Simulation summary

Ba₂Ni₂Ge₂N [C2/m, #12] / r2SCAN / rigidity modulus 23.8 GPa / modulus of elasticity 62.6 GPa / transverse contraction ratio 0.31 / calculated density 6.06 g cm⁻³ / bulk modulus −V(∂P/∂V) 54.4 GPa / universal anisotropy index A^U 0.66
C₁₂H₈CdN₁₀S₂ [Aea2, #41] / r²SCAN+rVV10 / rigidity modulus 7.7 GPa / modulus of elasticity 19.8 GPa / transverse contraction ratio 0.28 / calculated density 1.92 g cm⁻³ / bulk modulus −V(∂P/∂V) 13.8 GPa / universal anisotropy index A^U 0.62
KSi₂BO₆ [P2₁2₁2₁, #19] / r2SCAN / rigidity modulus 52 GPa / modulus of elasticity 122 GPa
marcasite-type CoTe₂ / r2SCAN / rigidity modulus 45 GPa / modulus of elasticity 113 GPa
La2NiAl7 [I41md] / r2SCAN / rigidity modulus 52.8 GPa / modulus of elasticity 130 GPa / transverse contraction ratio 0.23 / calculated density 4.33 g cm⁻³ / bulk modulus −V(∂P/∂V) 81.1 GPa / universal anisotropy index A^U 0.37
CaMgZn₄Al₄Ge₄ [P3̄m1, #164] / r2SCAN / rigidity modulus 40 GPa / modulus of elasticity 99 GPa
LaNi₂Cu₂ [I4/mmm, #139] / r2SCAN / rigidity modulus 29.2 GPa / modulus of elasticity 80.2 GPa / transverse contraction ratio 0.37 / calculated density 8.03 g cm⁻³ / bulk modulus −V(∂P/∂V) 104 GPa / universal anisotropy index A^U 0.41
C₅H₁₁Cl₂N₃ [P2₁, #4] / r²SCAN+rVV10 / rigidity modulus 6.9 GPa / modulus of elasticity 18.1 GPa / transverse contraction ratio 0.32 / calculated density 1.49 g cm⁻³ / bulk modulus −V(∂P/∂V) 15.5 GPa / universal anisotropy index A^U 1.2
Sr2In7 [P-3m1] / r2SCAN / rigidity modulus 13.8 GPa / modulus of elasticity 37.1 GPa / transverse contraction ratio 0.35 / calculated density 6.37 g cm⁻³ / bulk modulus −V(∂P/∂V) 41.2 GPa / universal anisotropy index A^U 0.88
La3Pd8Au [R3m] / r2SCAN / rigidity modulus 32.5 GPa / modulus of elasticity 88.6 GPa / transverse contraction ratio 0.36 / calculated density 10.5 g cm⁻³ / bulk modulus −V(∂P/∂V) 109 GPa / universal anisotropy index A^U 0.52
Mn4Fe2Ga3 [C2/m] / r2SCAN / rigidity modulus 54 GPa / modulus of elasticity 139 GPa
ScV2Al4 [I4/mmm] / r2SCAN / rigidity modulus 88.6 GPa / modulus of elasticity 209 GPa / transverse contraction ratio 0.18 / calculated density 3.73 g cm⁻³ / bulk modulus −V(∂P/∂V) 109 GPa / universal anisotropy index A^U 0.30
C₁₃H₁₄O₄ [P1̄, #2] / r²SCAN+rVV10 / rigidity modulus 4.6 GPa / modulus of elasticity 12.6 GPa / transverse contraction ratio 0.35 / calculated density 1.33 g cm⁻³ / bulk modulus −V(∂P/∂V) 13.4 GPa / universal anisotropy index A^U 3.3
YMg3Al8 [P3m1] / r2SCAN / rigidity modulus 33.6 GPa / modulus of elasticity 87.5 GPa / transverse contraction ratio 0.30 / calculated density 2.78 g cm⁻³ / bulk modulus −V(∂P/∂V) 73.1 GPa / universal anisotropy index A^U 0.07
Ni21Sn2B6 [Fm-3m] / r2SCAN / rigidity modulus 86.7 GPa / modulus of elasticity 232 GPa / transverse contraction ratio 0.34 / calculated density 8.84 g cm⁻³ / bulk modulus −V(∂P/∂V) 236 GPa / universal anisotropy index A^U 0.05
Cs₃W₂Cl₉ [P6₃/mmc, #194] / r²SCAN+U+rVV10 / rigidity modulus 9.3 GPa / modulus of elasticity 23.4 GPa / transverse contraction ratio 0.26 / calculated density 4.44 g cm⁻³ / bulk modulus −V(∂P/∂V) 16.2 GPa / universal anisotropy index A^U 0.15